- Sc$_2$AgZn$_6$ intermetallic (space group P6/mmm, #191): r2SCAN energy above the convex hull 64 meV atom⁻¹, crystal binding energy relative to isolated atoms 2.45 eV atom⁻¹, total DOS at the Fermi energy 0.50 per eV per atom, bare Sommerfeld coefficient 10.53 mJ/(mol K²), theoretical density 6.59 g/cm³
- TiIrAl$_3$ intermetallic (space group P3m1, #156): PBEsol+DMFT γ$_{el}$ 7.685 mJ/(mol K²)
- SrPtZn$_2$Sn intermetallic (space group Imm2, #44): r2SCAN energy above the convex hull 79 meV atom⁻¹, crystal binding energy relative to isolated atoms 3.30 eV atom⁻¹, total DOS at the Fermi energy 0.48 per eV per atom, bare Sommerfeld coefficient 5.70 mJ/(mol K²), theoretical density 8.09 g/cm³, formation enthalpy with spin-orbit coupling -0.553 eV atom⁻¹
- La$_3$In$_4$ intermetallic (space group Cmcm, #63): r2SCAN energy above the convex hull 66 meV atom⁻¹, crystal binding energy relative to isolated atoms 3.66 eV atom⁻¹, total DOS at the Fermi energy 0.59 per eV per atom, bare Sommerfeld coefficient 9.80 mJ/(mol K²), theoretical density 6.70 g/cm³
- PdBe$_{12}$ intermetallic (space group I4/mmm, #139): r2SCAN energy above the convex hull 88 meV atom⁻¹, crystal binding energy relative to isolated atoms 3.88 eV atom⁻¹, total DOS at the Fermi energy 0.13 per eV per atom, bare Sommerfeld coefficient 4.0 mJ/(mol K²), theoretical density 3.24 g/cm³; vs lab value: density 3.18 g/cm³
- Ti$_2$W$_3$ intermetallic, film with its surfaces parallel to the (0001) planes, thickness ≈ 9 Å, indexed as {111} in the underlying cubic cell: PBEsol+DMFT γ$_{el}$ 18.115 mJ/(mol K²)
- NiIr2Se4 (space group C2/m): PBEsol+DMFT γ$_{el}$ 18.781 mJ/(mol K²)
- La$_2$MgRu$_2$ intermetallic (space group C2/c, #15): r2SCAN energy above the convex hull 27 meV atom⁻¹, crystal binding energy relative to isolated atoms 4.65 eV atom⁻¹, total DOS at the Fermi energy 0.25 per eV per atom, bare Sommerfeld coefficient 2.95 mJ/(mol K²), theoretical density 7.18 g/cm³
- HfTa4B6 (space group Cmmm): r2SCAN energy above the convex hull 12 meV atom⁻¹, crystal binding energy relative to isolated atoms 7.77 eV atom⁻¹, total DOS at the Fermi energy 0.15 per eV per atom, bare Sommerfeld coefficient 3.8 mJ/(mol K²), theoretical density 13.46 g/cm³, formation enthalpy with spin-orbit coupling -0.927 eV atom⁻¹
- Pd$_3$Sn alloyed with Au at 7 of 15 Pd positions and Sb at 1 of 5 Sn positions: r2SCAN (remark: it fails the test of stability) volume change relative to the constituent elements -8.55 %, energy of formation ΔE$_f$ -0.2706 eV/atom, energy above the convex hull of competing phases 0.0907 eV/atom
- Ni2Pt (space group Fmm2): r2SCAN energy above the convex hull 33 meV atom⁻¹, crystal binding energy relative to isolated atoms 5.07 eV atom⁻¹, total DOS at the Fermi energy 1.08 per eV per atom, bare Sommerfeld coefficient 7.65 mJ/(mol K²), theoretical density 13.99 g/cm³, formation enthalpy with spin-orbit coupling -0.068 eV atom⁻¹
- Ni$_2$Pd$_2$Pt$_5$ intermetallic (space group C2/m, #12): r2SCAN energy above the convex hull 40 meV atom⁻¹, crystal binding energy relative to isolated atoms 5.17 eV atom⁻¹, total DOS at the Fermi energy 0.89 per eV per atom, bare Sommerfeld coefficient 18.81 mJ/(mol K²), theoretical density 16.75 g/cm³, formation enthalpy with spin-orbit coupling -0.061 eV atom⁻¹